InSb–Ta2O5 interface | r2SCAN with hybrid band edges (remark: a learned potential made the glass; this method failed its lab check) | CBO (insulator relative to the semiconductor) 2.352 eV | VBO (semiconductor relative to the insulator) 3.311 eV
Y2C(10-14) [R-3m] on La2Hf2O7(110) [Fd-3m] | r2SCAN+rVV10 with HSE06 band edges (remark: this method failed a lab check: a barrier's change between two metals on one substrate) | Schottky barrier Φ_n 1.44 eV | Schottky barrier Φ_p 4.46 eV